{"compound": "Zn2As2O7 (zinc pyroarsenate)", "space_group": "No. 15", "method": "r²SCAN+rVV10", "cell volume V [Å³]": 530.6, "number of formula units Z": 4}
{"compound": "CaCN2 (calcium cyanamide)", "space_group": "No. 14", "method": "r²SCAN", "cell volume V [Å³]": 225.0, "number of formula units Z": 4}
{"compound": "Cd3ZnTe4", "space_group": "No. 65", "method": "GGA-PBEsol", "volume of the unit cell [Å³]": 418.4, "number of atoms in the cell": 16}
{"compound": "H4CrNBr3", "space_group": "No. 173", "method": "PET-OMat-S (machine-learned potential)", "volume of the conventional unit cell [Å³]": 327.5, "number of formula units Z": 2, "volume per atom [Å³]": 18.20}
{"compound": "Sc3Hf", "space_group": "No. 59", "method": "LDA", "unit-cell volume [Å³]": 173.9, "number of formula units Z": 2}
{"compound": "BaLa2CoS5", "space_group": "No. 140", "method": "r²SCAN", "conventional cell volume (Z = 4) [Å³]": 867.2}
{"compound": "RuInSe4", "space_group": "No. 14", "method": "MACE-MPA-0 (machine-learned potential)", "remark": "doubtful: it relaxed to a cell whose proportions differ from the given one's by over 8%", "unit cell volume (12 atoms) [Å³]": 266.8, "volume per atom [Å³]": 22.23}
{"compound": "BaLu2O4", "space_group": "No. 227", "method": "GGA-PBEsol", "conventional cell volume (Z = 8) [Å³]": 925.0, "volume per atom [Å³]": 16.52}
{"compound": "CsCl-type rubidium iodide", "space_group": "No. 221", "method": "r²SCAN", "volume of the conventional unit cell (2 atoms) [Å³]": 87.10}
{"compound": "rock salt potassium chloride", "space_group": "No. 225", "method": "r²SCAN", "volume of the conventional unit cell [Å³]": 248.7, "number of formula units Z": 4}
{"compound": "CdPbSSe", "space_group": "No. 156", "method": "HISS", "unit cell volume (Z = 3) [Å³]": 374.1}
{"compound": "LiAgSnSb2", "space_group": "No. 115", "method": "WC", "cell volume V (Z = 1) [Å³]": 138.0}
{"compound": "BaSrCa2Sb2O", "space_group": "Imm2", "method": "r²SCAN", "volume of the unit cell (Z = 2) [Å³]": 419.5}
{"compound": "LaGe5", "space_group": "No. 71", "method": "GGA-PBEsol", "cell volume (Z = 2) [Å³]": 245.5, "volume per atom [Å³]": 20.46}
{"compound": "InGa3P4", "space_group": "No. 6", "method": "GGA-PBE", "unit cell volume [Å³]": 177.5, "number of formula units Z": 1}
{"compound": "CaTaN2", "space_group": "No. 194", "method": "r²SCAN", "conventional cell volume (8 atoms) [Å³]": 95.76}
{"compound": "C9H8BrNO2", "space_group": "No. 2", "method": "rVV10", "unit cell volume [Å³]": 426.0, "number of atoms in the cell": 42}
{"compound": "Si2ClF3", "space_group": "Cm", "method": "r²SCAN+rVV10", "cell volume (Z = 2) [Å³]": 231.1}
{"compound": "t-hafnium oxide", "method": "GGA-PBE", "volume of the unit cell [Å³]": 68.26, "number of atoms in the cell": 6}
{"compound": "MgNb2Al4", "space_group": "No. 139", "method": "r²SCAN", "conventional cell volume [Å³]": 252.3, "number of atoms in the cell": 14, "volume per atom [Å³]": 18.02}
{"compound": "β-NaS", "space_group": "P63/mmc", "method": "GGA-PBEsol", "conventional cell volume (8 atoms) [Å³]": 172.8}
{"compound": "TiHfCN", "space_group": "No. 123", "method": "LDA", "conventional cell volume (4 atoms) [Å³]": 42.23}
{"compound": "L12 NbCo3", "method": "PET-OMat-S (machine-learned potential)", "cell volume [Å³]": 48.41, "number of atoms in the cell": 4, "volume per atom [Å³]": 12.10}
{"compound": "Ta3Mn3Co3AlGa2", "space_group": "No. 44", "method": "MACE-MPA-0 (machine-learned potential)", "volume of the conventional unit cell (24 atoms) [Å³]": 318.0, "volume per atom [Å³]": 13.25}
{"compound": "NaBa3Gd3Si6O20", "space_group": "No. 40", "method": "r²SCAN", "conventional cell volume (132 atoms) [Å³]": 1956}
{"compound": "CaTiPt2Al", "space_group": "No. 119", "method": "MACE-MPA-0 (machine-learned potential)", "cell volume V (10 atoms) [Å³]": 193.9}
{"compound": "WFe2Ni", "space_group": "P4/mmm", "method": "r²SCAN-L", "cell volume V [Å³]": 47.47, "number of atoms in the cell": 4}
{"compound": "LaSb3O9", "space_group": "No. 63", "method": "r²SCAN", "volume of the unit cell [Å³]": 689.0, "number of formula units Z": 4}
{"compound": "SrCoPO2", "space_group": "No. 123", "method": "GGA-PBEsol", "unit-cell volume [Å³]": 68.43, "number of formula units Z": 1, "volume per atom [Å³]": 13.69}
{"compound": "Fr4Pb3F10", "space_group": "No. 139", "method": "r²SCAN", "volume of the conventional unit cell [Å³]": 817.0, "number of formula units Z": 2}
{"compound": "NaFeO2", "space_group": "C2/m", "method": "GGA-PBEsol", "volume of the conventional unit cell (8 atoms) [Å³]": 83.14}
{"compound": "TiWSiGe", "space_group": "No. 25", "method": "r²SCAN", "cell volume V [Å³]": 120.7, "number of formula units Z": 2}